DFT results

| compound | symmetry | theory | result |
|---|---|---|---|
| tetradymite-type Sb2Te2Se | R-3m | OFR2 | unit cell volume (hexagonal axes, 15 atoms) 458.0 Å³ |
| HgCd2STe2 | P3m1 | r2SCAN | unit cell volume (Z = 1) 191.9 Å³ |
| defect chalcopyrite CdIn2Te4 | I-4 | AM05 | unit cell volume (14 atoms) 497.7 Å³; volume per atom 35.55 Å³ |
| TaZr3Mg5 | Imm2 | PET-OMAD-S (machine-learned potential) | unit cell volume (Z = 2) 388.2 Å³; volume per atom 21.57 Å³ |
| PdAuZrMg | F-43m | PET-OMat-S (machine-learned potential) | unit cell volume (16 atoms) 294.0 Å³; volume per atom 18.37 Å³ |
| Cu4PtTi | F-43m | PBEsol | unit cell volume (24 atoms) 299.7 Å³ |
| GaTi5HfSbH2 | P4/mmm | r2SCAN | unit cell volume (Z = 1) 142.4 Å³ |
| RbCs3F8 | Immm | r2SCAN | unit cell volume 493.2 Å³; number of atoms in the cell 24 |
| Ga3Ir3TiHf2Mg3 | Imm2 | vdW-DF2 | unit cell volume (24 atoms) 410.8 Å³ |
| InAsTe3 | R3m | r2SCAN | unit cell volume (hexagonal axes, Z = 3) 464.7 Å³; volume per atom 30.98 Å³ |
| Mn7Ni9 | I4/mmm | r2SCAN | unit cell volume (32 atoms) 373.1 Å³ |
| Fe4OF7 | P21 | r²SCAN+U | unit cell volume 285.8 Å³; number of formula units Z 2 |
| Al2Ag2Te3S | C2 | r²SCAN+rVV10 | unit cell volume (16 atoms) 441.9 Å³ |
| YMg2Si2 | P4/mmm | SCAN | unit cell volume 99.71 Å³; number of formula units Z 1 |
| HfNaF5 | R-3 | r2SCAN | unit cell volume (hexagonal axes, Z = 18) 1569 Å³ |
| MgAgLaSe3 | Pnma | r²SCAN+rVV10 | unit cell volume 577.7 Å³; number of atoms in the cell 24 |